Computed values

When delafossite AgScO2 (R-3m) is calculated with r2SCAN, the volume is 13.8 Å³ per atom.

We ran r2SCAN on Ti2NiB2 (Cmmm) and found that its volume is 10.5 Å³ per atom.

When RbNa₂P (Fm3̄m) is calculated with PBEsol, the volume is 24.5 Å³ per atom.

We ran r2SCAN on V₄ZnInN₂ (P6̄m2) and found that its volume is 12.3 Å³ per atom.

We ran r2SCAN on Na2HgZnF8 (P-1) and found that its volume is 13.9 Å³ per atom.

We ran r2SCAN on BaIrZn3 (Imma) and found that its volume is 22.5 Å³ per atom.

When LaCoH₆ (R3̄m) is calculated with TPSS, the volume is 8.2 Å³ per atom.

When CrNi₃ (Pmmm) (ε_biax = +1% in the (001) plane) is calculated with r2SCAN, the volume is 11.2 Å³ per atom.

When Li₃VS₂Se₂ (Cmm2) is calculated with vdW-DF2, the volume is 28.0 Å³ per atom.

When Ti₈CrGe₂ (Immm) is calculated with r2SCAN, the volume is 16.1 Å³ per atom.

We ran r2SCAN+U on CoSnO₃ (R3c) and found that its volume is 11.3 Å³ per atom.

When Te₄Sb₃AsI₄ (Cm) is calculated with r2SCAN+D3(BJ), the volume is 36.4 Å³ per atom.